Crystal  Symmetry  Method  Result
BiCrIrO6  P42nm  r²SCAN+U  field gradient Vzz (Bi) 18.9 ×10²¹ V/m²; quadrupole coupling size (Bi) 193 MHz; highest NQR line (Bi) 32.1 MHz; field gradient Vzz (Cr) 0.91 ×10²¹ V/m²; field gradient's asymmetry (Cr) 0.02
Tutton salt K₂Mg(SeO₄)₂·6H₂O  -  r2SCAN  field gradient Vzz (K) 0.75 ×10²¹ V/m²; field gradient's asymmetry (K) 0.72; quadrupole coupling size (K) 1.10 MHz; highest NQR line (K) 0.595 MHz; field gradient Vzz (Mg) -1.17 ×10²¹ V/m²; field gradient's asymmetry (Mg) 0.19
YInBi  I4/mmm  r²SCAN+rVV10  field gradient Vzz (Y) -0.23 ×10²¹ V/m²; field gradient's asymmetry (Y) 0.00; field gradient Vzz (In) -21.0 ×10²¹ V/m²; field gradient's asymmetry (In) 0.44; quadrupole coupling size (In) 393 MHz; highest NQR line (In) 64.4 MHz
MgMnB₄  Pbam  r2SCAN  field gradient Vzz (Mg) -0.49 ×10²¹ V/m²; field gradient's asymmetry (Mg) 0.38; quadrupole coupling size (Mg) 2.35 MHz; highest NQR line (Mg) 0.687 MHz; field gradient Vzz (Mn) 4.20 ×10²¹ V/m²; field gradient's asymmetry (Mn) 0.36
Mg2VN3  C2/c  r2SCAN  field gradient Vzz (Mg) -0.092 ×10²¹ V/m²; field gradient's asymmetry (Mg) 0.54; quadrupole coupling size (Mg) 0.442 MHz; highest NQR line (Mg) 0.126 MHz; field gradient Vzz (V) 7.52 ×10²¹ V/m²; field gradient's asymmetry (V) 0.01
In₂S₃  R-3  r2SCAN  field gradient Vzz (S) -5.85 ×10²¹ V/m²; field gradient's asymmetry (S) 0.59; quadrupole coupling size (S) 9.82 MHz; highest NQR line (S) 5.19 MHz
Ni2In-type Zr₂Al  -  r2SCAN  field gradient Vzz (Al) 0.65 ×10²¹ V/m²; field gradient's asymmetry (Al) 0.00; quadrupole coupling size (Al) 2.30 MHz; highest NQR line (Al) 0.691 MHz
Ti₆MnIr₅  Cmmm  r2SCAN  field gradient Vzz (Mn) 0.68 ×10²¹ V/m²; field gradient's asymmetry (Mn) 0.15; quadrupole coupling size (Mn) 5.46 MHz; highest NQR line (Mn) 1.63 MHz
TlAsOF₄  P2₁/c  r2SCAN  field gradient Vzz (Tl) -3.53 ×10²¹ V/m²; field gradient's asymmetry (Tl) 0.30; field gradient Vzz (As) 6.22 ×10²¹ V/m²; field gradient's asymmetry (As) 0.41; quadrupole coupling size (As) 46.8 MHz; highest NQR line (As) 24.0 MHz
MoCr2Ir5  Fmm2  r2SCAN  field gradient Vzz (Mo) -1.77 ×10²¹ V/m²; quadrupole coupling size (Mo) 0.942 MHz; highest NQR line (Mo) 0.282 MHz; field gradient Vzz (Cr) 0.95 ×10²¹ V/m²; field gradient's asymmetry (Cr) 0.92
CuSe₂Cl  P2₁/c  r²SCAN+rVV10  field gradient Vzz (Cu) 4.43 ×10²¹ V/m²; field gradient's asymmetry (Cu) 0.32; quadrupole coupling size (Cu) 23.5 MHz; highest NQR line (Cu) 12.0 MHz; field gradient Vzz (Cl) -6.97 ×10²¹ V/m²; field gradient's asymmetry (Cl) 0.92
FeCoIr₂  I-4m2  r2SCAN  field gradient Vzz (Fe) -0.79 ×10²¹ V/m²; field gradient's asymmetry (Fe) 0.00; field gradient Vzz (Co) 2.29 ×10²¹ V/m²; field gradient's asymmetry (Co) 0.00; quadrupole coupling size (Co) 23.3 MHz; highest NQR line (Co) 4.99 MHz
FeAl₂O₄  I4₁/amd  r²SCAN+U  field gradient Vzz (O) 0.71 ×10²¹ V/m²; field gradient's asymmetry (O) 0.43; quadrupole coupling size (O) 0.439 MHz; highest NQR line (O) 0.127 MHz
Ba2SrIn  I-4  r2SCAN  field gradient Vzz (Sr) 4.31 ×10²¹ V/m²; field gradient's asymmetry (Sr) 0.91; quadrupole coupling size (Sr) 31.8 MHz; highest NQR line (Sr) 4.93 MHz; field gradient Vzz (In) 5.03 ×10²¹ V/m²; field gradient's asymmetry (In) 0.42
BaWO₃(SeO₃)  P2₁/c  r2SCAN  field gradient Vzz (Ba) 5.26 ×10²¹ V/m²; field gradient's asymmetry (Ba) 0.67; quadrupole coupling size (Ba) 30.0 MHz; highest NQR line (Ba) 16.1 MHz; field gradient Vzz (W) 18.3 ×10²¹ V/m²; field gradient's asymmetry (W) 0.31
La₂Pt₄AgZn₃  P-4m2  r2SCAN  field gradient Vzz (La) 3.31 ×10²¹ V/m²; field gradient's asymmetry (La) 0.21; quadrupole coupling size (La) 16.5 MHz; highest NQR line (La) 3.51 MHz; field gradient Vzz (Ag) 0.18 ×10²¹ V/m²; field gradient's asymmetry (Ag) 0.00